Formula	Space group	System	Method	Remark	Result
Al₂MoO₆	I4₁/amd	-	r2SCAN meta-GGA	-	E_f -2.66 eV/atom
Pm3̄m Sc₃InN(100) grown on P4/nmm LaOCl(001)	-	-	r2SCAN+rVV10	this method failed a lab check: work of separation	work of separation W_sep 0.46 J m⁻²
Ti₃Pd₅	P4/mmm	Re atom occupying a Ti lattice site (next to 9 Pd and 5 Ti), 1 in 12	r2SCAN meta-GGA	-	lattice parameter along the a axis 3.253 angstrom; cell parameter along the c axis 11.60 angstrom; mean distance between the dopant and its 14 nearest neighbours 2.923 angstrom; change in average atomic volume -0.361 %
C₁₄H₂₄Ag₂F₄O₄S₄	P1̄	-	r2SCAN+rVV10	-	mean Bader effective charge Q_B of Ag 0.50 e; mean Bader effective charge Q_B of H 0.07 e; mean Bader effective charge Q_B of C 0.36 e; mean Bader effective charge Q_B of O -1.25 e; mean Bader effective charge Q_B of S 0.02 e; mean Bader effective charge Q_B of F -0.68 e
C₄H₈CdF₄MoN₂O₄	P3₂21	-	r2SCAN+rVV10	-	m_h* (ab plane) 2.4 m₀; hole effective mass along the c axis 9.2 m₀
Ni₂FeSe₆	C2/m	-	r2SCAN+rVV10	-	per-atom electron population of the occupied Ni(3d) states 8.6; normalized first moment of the occupied Ni 3d projected density of states about E_F -2.89 eV; per-atom electron population of the occupied Fe(3d) states 6.5; normalized first moment of the occupied Fe 3d projected density of states about E_F -3.06 eV; per-atom electron population of the occupied Se(4p) states 4.4; normalized first moment of the occupied Se 4p projected density of states about E_F -3.70 eV
ScPd₄Au₃	I4/mmm	-	r2SCAN meta-GGA	-	zz component of the Sc electric-field-gradient tensor in its principal axis system 0.07 ×10²¹ V/m²; scandium electric field gradient (EFG) asymmetry parameter 0.00; magnitude of the Sc quadrupole coupling constant 0.390 MHz; highest Sc NQR frequency 0.083 MHz; zz component of the Pd electric-field-gradient tensor in its principal axis system -5.24 ×10²¹ V/m²; palladium electric field gradient (EFG) asymmetry parameter 0.30
bulk Janus 3R-MoSeS	-	-	r2SCAN and r2SCAN+rVV10	signs depend on the cell's orientation	linear electro-optic coefficient r33 -3.56 pm/V; linear electro-optic coefficient r22 0.14 pm/V; linear electro-optic coefficient r13 -0.04 pm/V; linear electro-optic coefficient r51 -0.01 pm/V
Ca₂PtSi₃	Fmmm	-	r2SCAN meta-GGA	-	incompressibility 81 GPa
Cs₂BaCd₂O₄(010) slab	C2/m	5.9 Å film	DFT-LDA	-	theoretical band gap 1.61 eV
Nb₄N₅	I4/m	-	r2SCAN meta-GGA	-	CIE L* 82; a* value -1; CIE b* 20; C* value in CIELAB color space 20
amorphous Hf–Ba–Sc–O (22.9 at.% Hf, 13.3 at.% Ba, 1.9 at.% Sc and 61.9 at.% O)	-	-	r2SCAN+rVV10	a learned potential made the glass	minimum thermal conductivity at 300 K (Cahill-Pohl model) 0.66 W/m·K; κ_min (Cahill-Pohl, high-T limit) 0.70 W/m·K; longitudinal sound speed c_L 3.88 km/s; transverse sound velocity v_t 1.98 km/s